formula	space group	case	method	remark	result
HfV2Ni9	P4/mmm	-	r2SCAN + spin-orbit coupling	-	magnetocrystalline anisotropy energy per unit volume 0.099 MJ/m³; E_MAE 0.043 meV per magnetic atom
W4Mo3	C2/m	-	DFT (r2SCAN)	-	W 5d PDOS at E_F (states/eV/W atom) 0.37; Mo 4d PDOS at E_F (states/eV/Mo atom) 0.45
film of I-42d AgGaS2(101) on Pnma CaSnO3(010)	-	-	r2SCAN+rVV10 with HSE06 band edges	-	hole barrier from AgGaS2 into CaSnO3 2.12 eV; electron barrier from CaSnO3 into AgGaS2 0.18 eV
Sc4Mg3Pt	P4/mmm	-	DFT (r2SCAN)	-	spectral width of the indefinite-permittivity range 0.00 eV; average interband contribution to Im(ε) in the 800–2500 nm range 29
AlTi4Te8	F-43m	-	r2SCAN+rVV10	-	convex hull distance ΔE_hull 7 meV atom⁻¹; cohesive energy E_c 4.13 eV atom⁻¹; D_calc 5.76 g/cm3; E_form (SOC) -0.784 eV atom⁻¹
Cs2RhCl5	P4/mmm	-	SCAN+rVV10	-	electronic density of states near the Fermi level (within about 0.2 eV) 0.505 states/eV per atom; maximum spin magnetic moment on a single atom 0.195 μ_B
R-3m MgAl2Se4(0001) with a Fm-3m CaF2(111) overlayer, coincidence cell 2	-	-	r2SCAN+rVV10	-	work per unit area to separate the interface into two free surfaces 0.199 J/m²; shortest distance across the interface 3.09 Å; interface dipole potential 0.126 eV
Ba3Pd2As3	Cmcm	-	r2SCAN+rVV10	-	plasma energy 1.96 eV; Fermi-surface rms average of v_F 3.91 ×10⁵ m/s; ρλ 53.5 ×10⁻¹⁶ Ω m²; smallest intraband plasma frequency 0.47 eV; largest principal value of ω_p 3.01 eV; ρ × λ (best axis) 24.0 ×10⁻¹⁶ Ω m²
HfFeP	Pnma	(101) face	DFT (r2SCAN)	-	surface energy 2.20 J/m²
In4Bi3Sb	I4mm	-	hybrid DFT (HSE06)	-	electronic density of states near the Fermi level (within about 0.4 eV) 0.274 states/eV per atom; maximum zone-centre vibrational frequency of the computational cell 140.5 cm-1; energy relative to the composition-weighted average of InBi and InSb in their P4/nmm forms 2.465 meV atom⁻¹
PmTb3S6	P21/m	-	r2SCAN shifted to the HSE06 gap	4f levels left out	theoretical onset–gap separation (E_onset − E_gap) 0.62 eV; E_onset (direct absorption, α = 10/μm) 3.69 eV; α_direct at λ = 589 nm 0.036 per μm; ideal solar cell efficiency for a 0.5 μm thick absorber with direct absorption only 10.2 %
NH4PH2Se2	Cmme	-	r2SCAN + spin-orbit coupling	-	r2SCAN band gap with spin-orbit coupling 2.26 eV